CrNbOF5 (P1) / r²SCAN+U / volume of the conventional unit cell 122.1 Å³ / number of formula units Z 1
InVO4 (Cmmm) / GGA-PBEsol / volume of the conventional unit cell 135.4 Å³ / number of atoms in the cell 12
triclinic thallium antimony sulfide / GGA-PBEsol / volume of the conventional unit cell 412.0 Å³ / number of atoms in the cell 16 / volume per atom 25.75 Å³
CsScSiO4 (F-43m) / r²SCAN / volume of the conventional unit cell (Z = 4) 562.8 Å³ / volume per atom 20.10 Å³
TiLi2 (P6/mmm) / GGA-PBEsol / volume of the conventional unit cell (3 atoms) 49.00 Å³
Ta5NbN6 (Cm) / r²SCAN / volume of the conventional unit cell (24 atoms) 274.3 Å³
Ta2VCN2 (Amm2) / LDA / volume of the conventional unit cell (12 atoms) 128.3 Å³
LaSc3O6 (R3) / r²SCAN+D3(BJ)-ATM / volume of the conventional unit cell (hexagonal axes) 378.3 Å³ / number of formula units Z 3